First-principles data

compound	symmetry	system	method	result
Al2(HPO3)3	P63/m	-	DFT (r2SCAN)	molar heat capacity at constant volume at 50 K 26 J/(mol K); molar heat capacity at constant volume at 100 K 78 J/(mol K); molar heat capacity at constant volume at 200 K 168 J/(mol K); molar heat capacity at constant volume at 298 K 230 J/(mol K); molar heat capacity at constant volume at 600 K 330 J/(mol K); molar heat capacity at constant volume at 1000 K 379 J/(mol K)
niobium(V) oxytriiodide (NbOI3)	C2, #5	-	r2SCAN+rVV10	vibrational entropy S_vib at T = 50 K 40.5 J/(mol K); vibrational entropy S_vib at T = 100 K 89.0 J/(mol K); vibrational entropy S_vib at T = 200 K 156.0 J/(mol K); vibrational entropy S_vib at T = 298 K 200.0 J/(mol K); vibrational entropy S_vib at T = 600 K 283.0 J/(mol K); vibrational entropy S_vib at T = 1000 K 345.5 J/(mol K)
Zr6NbAu	I4/mmm, #139	-	DFT (r2SCAN)	distance to the convex hull 103 meV per atom; cohesive energy (E_coh) 5.58 eV/atom; DOS at EF 1.07 per eV per atom; band value of the electronic specific heat coefficient 20.16 mJ/(mol K²); density 8.10 g/cc; formation energy per atom including spin-orbit coupling -0.096 eV/atom
Hf2GaC	P63/mmc	element: Ga	r2SCAN, harmonic, at constant volume	lattice specific heat at 298 K in the harmonic approximation (r2SCAN) 85.2 J/(mol K)
BaYGa2	P4/mmm, #123	-	DFT (r2SCAN)	distance to the convex hull 94 meV per atom; cohesive energy (E_coh) 3.49 eV/atom; DOS at EF 0.60 per eV per atom; band value of the electronic specific heat coefficient 5.64 mJ/(mol K²); density 5.47 g/cc
La5Fe2B6	R-3m, #166	-	DFT (r2SCAN)	distance to the convex hull 21 meV per atom; cohesive energy (E_coh) 5.43 eV/atom; DOS at EF 0.44 per eV per atom; band value of the electronic specific heat coefficient 13.7 mJ/(mol K²); density 6.38 g/cc
Mg2Mn(PO4)2	P21/c, #14	-	harmonic phonons (r2SCAN+U, with PBEsol+U's Born charges)	S_vib (298 K, r2SCAN+U) 205 J/(mol K); harmonic isochoric heat capacity at 298 K from r2SCAN with a Hubbard U correction 213 J/(mol K); lowest phonon frequency at cell-doubling wave vectors (r2SCAN+U, negative if imaginary) 54 cm-1; ratio of upper to lower edge of the lowest phonon band gap (r2SCAN+U, 1 if no gap) 1.09; highest Γ-point phonon frequency without LO-TO splitting (r2SCAN+U) 1130 cm-1; wavenumber of the largest imaginary mode at the r²SCAN+U level (written as negative, 0 if absent) 0 cm-1
V2Cr3	I4/mmm, #139	-	DFT (r2SCAN)	distance to the convex hull 25 meV per atom; cohesive energy (E_coh) 3.94 eV/atom; DOS at EF 0.77 per eV per atom; band value of the electronic specific heat coefficient 9.10 mJ/(mol K²); density 6.72 g/cc
WC-type molybdenum mononitride (MoN)	-	-	PBEsol+DMFT	γ 3.008 mJ/(mol K²)
TaMn	Pm-3m, #221	-	PET-OMAD-S (machine-learned potential)	average linear CTE at 300 K 7.502 ppm/K; overall Grueneisen parameter (T = 300 K) 1.921; heat capacity Cp at 300 K 46.68 J/(mol K); entropy S at T = 298.15 K 58.94 J/(mol K)
Cu2InSnSe4	I-42m, #121	-	r2SCAN+rVV10	distance to the convex hull 85 meV per atom; cohesive energy (E_coh) 3.52 eV/atom; DOS at EF 0.39 per eV per atom; band value of the electronic specific heat coefficient 7.28 mJ/(mol K²); density 5.59 g/cc; formation energy per atom including spin-orbit coupling -0.371 eV/atom
Y6Ni20P13	P-6	-	DFT (r2SCAN)	distance to the convex hull 0.0 meV per atom; cohesive energy (E_coh) 5.12 eV/atom; DOS at EF 0.54 per eV per atom; band value of the electronic specific heat coefficient 49.9 mJ/(mol K²); density 6.83 g/cc